Simulation summary

| Crystal | Symmetry | Method | Result |
|---|---|---|---|
| PuTiF6 | P-1 | r²SCAN+U | magnetic moment at the Pu site 4.40 μ_B; magnetic moment at the Ti site 0.72 μ_B |
| tetragonal ZrV4Mn5 | P4/mmm | r²SCAN | magnetic moment at the Zr site -0.71 μ_B |
| Sr3CaMn2FeO10 | I4mm | r²SCAN+U | magnetic moment at the Fe site 3.38 μ_B |
| rhombohedral Ba2NiIr | R3m | r²SCAN+rVV10 | magnetic moment at the Ni site 0.08 μ_B |